First-principles data

According to r²SCAN+U, Cs2TlNpCl6 in Pmmn, no. 59 has a magnetic moment per formula unit of 4.0 μB.